Calculated properties

Calculations on Cu2HfTe2Se (C2/m) (at T = 300 K) with r²SCAN yield a median speed (heat carriers along the worst direction) of 1.2 km/s and a median lifetime (heat carriers along the worst direction) of 43 ps.